Compound; Symmetry; Case; Theory; Remark; Result
corundum-type Ti2O3; R-3c; -; PBEsol+DMFT; -; electronic heat capacity coefficient γ 6.845 mJ/(mol K²)
WRh2; Pnma, #62; -; DFT-r2SCAN; -; "energy above hull 0.0 meV/atom; cohesive energy 6.55 eV/atom; states at Fermi level 0.49 per eV per atom; unenhanced Sommerfeld coefficient 3.42 mJ/(mol K²); density 15.1 g/cm³; formation energy with spin-orbit coupling -0.255 eV/atom"
Ni2AuCu; I-4m2, #119; -; PBEsol+DMFT; -; electronic heat capacity coefficient γ 26.752 mJ/(mol K²)
Ti2TaV3C4; P-3m1, #164; at 4 GPa; PBEsol+DMFT; -; electronic heat capacity coefficient γ 22.38 mJ/(mol K²)
BaAl2Ge2; Pnma; -; DFT-r2SCAN; -; "energy above hull 0.0 meV/atom; cohesive energy 3.89 eV/atom; states at Fermi level 0.05 per eV per atom; unenhanced Sommerfeld coefficient 0.60 mJ/(mol K²); density 4.64 g/cm³"
Ba4Zn3Ge5; P-6m2, #187; -; DFT-r2SCAN; -; "energy above hull 33 meV/atom; cohesive energy 3.24 eV/atom; states at Fermi level 0.24 per eV per atom; unenhanced Sommerfeld coefficient 6.8 mJ/(mol K²); density 5.51 g/cm³"
amorphous HfO2-Y2O3-ZrO2-Al2O3 (33.1 mol% ZrO2, 18.5 mol% Y2O3 and 8.9 mol% Al2O3, balance HfO2); -; -; r²SCAN+rVV10; a learned potential made the glass; "vibrational entropy at 300 K 2.35 k_B per atom; zero-point energy 68.2 meV/atom"
WMoN2; P-6m2; -; PBEsol+DMFT; -; electronic heat capacity coefficient γ 5.624 mJ/(mol K²)